{"formula": "Ca2Al3Se6", "sg": "C2/m", "xc": "SG4", "formation enthalpy [eV atom⁻¹]": -1.09}
{"formula": "CaAl4As4S", "sg": "P3m1", "xc": "DFT-r2SCAN", "calculated Eg [eV]": 1.16}
{"formula": "MgScO(BO3)", "sg": "Pmc2_1", "xc": "DFT-r2SCAN", "hole effective mass along b [mₑ]": 4.7, "mh* (∥ a) [mₑ]": 10, "hole mass parallel to the c-axis [mₑ]": 20}
{"formula": "Cs2TiO(P2O7)", "sg": "P2_12_12_1", "xc": "DFT-r2SCAN", "electric field gradient (EFG) Vzz at titanium nuclei [×10²¹ V/m²]": 0.94, "Ti quadrupolar asymmetry parameter ηQ": 0.81, "abs(CQ) for Ti [MHz]": 5.63, "highest zero-field quadrupole resonance frequency of the Ti nuclei [MHz]": 1.12}
{"formula": "Al2V3O6", "sg": "C2/m", "xc": "r2SCAN+U", "cell volume per atom [Å³ per atom]": 9.6}
{"formula": "Pt2Pd", "sg": "I4/mmm", "case": "(110) surface plane, 3.9 Å film", "xc": "DFT-PBEsol", "remark": "doubtful", "electronic density of states near the Fermi level (within about 0.2 eV) [states/eV per atom]": 1.838}
{"formula": "Ca2PtCu3Sn4", "sg": "P-4m2", "xc": "DFT-r2SCAN", "occupation n_5d per Pt atom": 9.2, "Pt 5d-band center vs. EF (occupied states) [eV]": -3.47, "occupation n_3d per Cu atom": 9.8, "Cu 3d-band center vs. EF (occupied states) [eV]": -3.35, "occupation n_5s per Sn atom": 1.6, "Sn 5s-band center vs. EF (occupied states) [eV]": -7.61}
{"formula": "BaIn2As2", "sg": "P2/m", "case": "holes", "xc": "r2SCAN+SOC", "remark": "The undoped crystal's own electrons and holes change the coefficient by 10 μV/K or more up to 10¹⁸ per cm³ at 600 K and up to 10¹⁹ at 900 K, and the second set's often at heavier doping and lower temperature too. Those values hang on the gap, and on giving electrons and holes the same relaxation time. r2SCAN usually makes a gap too narrow. HSE06 gives these bands a gap of 0.67 eV", "absolute Seebeck coefficient S(T = 300 K) at doping level N = 1e+18 cm⁻³ [uV/K]": 390, "absolute Seebeck coefficient S(T = 300 K) at doping level N = 1e+19 cm⁻³ [uV/K]": 208, "absolute Seebeck coefficient S(T = 300 K) at doping level N = 1e+20 cm⁻³ [uV/K]": 74, "absolute Seebeck coefficient S(T = 300 K) at doping level N = 1e+21 cm⁻³ [uV/K]": 26}
{"formula": "Ti4Mn3Co", "sg": "Pmmm", "xc": "DFT-r2SCAN", "volume magnetization μ0M [T]": 0.33, "spin polarization at EF [%]": -28}
{"formula": "Ti4ZnInN2", "sg": "P-6m2", "xc": "DFT-r2SCAN", "electric field gradient (EFG) Vzz at zinc nuclei [×10²¹ V/m²]": -9.60, "Zn quadrupolar asymmetry parameter ηQ": 0.00, "abs(CQ) for Zn [MHz]": 28.3, "highest zero-field quadrupole resonance frequency of the Zn nuclei [MHz]": 8.49, "electric field gradient (EFG) Vzz at indium nuclei [×10²¹ V/m²]": -21.8, "In quadrupolar asymmetry parameter ηQ": 0.00}
{"formula": "LaV3O6", "sg": "C2/m", "xc": "DFT-HSE06", "formation enthalpy [eV atom⁻¹]": -2.97}
{"formula": "TiW4", "sg": "P-1", "xc": "optB86b-vdW", "electronic density of states near the Fermi level (within about 0.4 eV) [states/eV per atom]": 0.640}
{"formula": "Na14Cd2O9", "sg": "P-3", "case": "free carriers (electrons)", "xc": "r2SCAN+SOC", "peak τ-scaled power factor σS²/τ at 300 K [×10¹⁰ W/(m K² s)]": 2.4, "peak τ-scaled power factor σS²/τ at 600 K [×10¹⁰ W/(m K² s)]": 6.8, "peak τ-scaled power factor σS²/τ at 900 K [×10¹⁰ W/(m K² s)]": 12}
{"formula": "EuGaAl3", "sg": "I4mm", "xc": "DFT-r2SCAN", "electric field gradient (EFG) Vzz at europium nuclei [×10²¹ V/m²]": 3.75, "Eu quadrupolar asymmetry parameter ηQ": 0.00, "abs(CQ) for Eu [MHz]": 81.9, "highest zero-field quadrupole resonance frequency of the Eu nuclei [MHz]": 24.6, "electric field gradient (EFG) Vzz at gallium nuclei [×10²¹ V/m²]": -0.46, "Ga quadrupolar asymmetry parameter ηQ": 0.00}
{"formula": "Mo2IrB2", "sg": "P4/mbm", "xc": "DFT-r2SCAN", "electric field gradient (EFG) Vzz at molybdenum nuclei [×10²¹ V/m²]": 5.72, "Mo quadrupolar asymmetry parameter ηQ": 0.27, "abs(CQ) for Mo [MHz]": 3.04, "highest zero-field quadrupole resonance frequency of the Mo nuclei [MHz]": 0.901, "B quadrupolar asymmetry parameter ηQ": 0.84}
{"formula": "Ba2LaNbO6", "sg": "C2/m", "xc": "PET-MAD-S 1.6 (machine-learned potential)", "lowest Γ-point phonon frequency excluding acoustic modes (imaginary reported as negative) [1/cm]": 49.73}
{"formula": "K2HfBr6", "sg": "C2/m", "xc": "DFT-r2SCAN", "static dielectric constant ε0": 8.2}
{"formula": "K3SbSe4", "sg": "R3c", "xc": "r2SCAN+rVV10", "vibrational free energy at 50 K [meV atom⁻¹]": 21, "vibrational free energy at 100 K [meV atom⁻¹]": 13, "vibrational free energy at 200 K [meV atom⁻¹]": -15, "vibrational free energy at 298 K [meV atom⁻¹]": -54, "vibrational free energy at 600 K [meV atom⁻¹]": -220, "vibrational free energy at 1000 K [meV atom⁻¹]": -500}
{"formula": "trigonal SnSe2(0001)/cubic RbCl(100) stack", "xc": "r2SCAN+rVV10", "work of separation [J m⁻²]": 0.21, "shortest interatomic distance across the interface [Å]": 3.65, "interface dipole [eV]": 0.23}
{"formula": "Ag4HgGe2S7", "sg": "Cc", "xc": "DFT-r2SCAN", "highest linear electro-optical (Pockels) coefficient [pm/V]": 12.4, "maximum electro-optic figure of merit n³r [pm/V]": 236, "highest n³r normalized by the relative permittivity in the field direction [pm/V]": 16.5}
{"formula": "BaSr3Bi4O12", "sg": "P1", "case": "free carriers (electrons)", "xc": "HSE06+SOC", "absolute Seebeck coefficient S(T = 900 K) at doping level N = 1e+18 cm⁻³ [uV/K]": -508, "absolute Seebeck coefficient S(T = 900 K) at doping level N = 1e+19 cm⁻³ [uV/K]": -359, "absolute Seebeck coefficient S(T = 900 K) at doping level N = 1e+20 cm⁻³ [uV/K]": -194, "absolute Seebeck coefficient S(T = 900 K) at doping level N = 1e+21 cm⁻³ [uV/K]": -85}
{"formula": "W6Fe7", "sg": "R-3m", "case": "(10-11) surface plane, top layer half a plane of W, then 2 Fe", "xc": "DFT-r2SCAN", "work function [eV]": 4.35}
{"formula": "K2Li3FeO4", "sg": "P2_1/c", "case": "at 300 K", "xc": "r2SCAN+U", "median heat-carrier MFP [nm]": 19, "median group velocity vg of the heat carriers [km s⁻¹]": 3.2, "median relaxation time τ of the heat carriers [ps]": 5.4}
{"formula": "CaIr2Sn2", "sg": "P4/nmm", "xc": "DFT-r2SCAN", "elastic stiffness constant C11 [GPa]": 147, "elastic stiffness constant C12 [GPa]": 97.3, "elastic stiffness constant C13 [GPa]": 109, "elastic stiffness constant C33 [GPa]": 182, "elastic stiffness constant C44 [GPa]": 23.8, "elastic stiffness constant C66 [GPa]": 45.5}